Simulation summary

## Cs1 In3 O5 (Pnma, #62)
PET-MAD corrected by r2SCAN, by thermodynamic integration results
melting point: 1768 K
heat of fusion by a potential corrected by DFT: 162.0 kJ/mol
change of volume on melting by a potential corrected by DFT: 16.2 %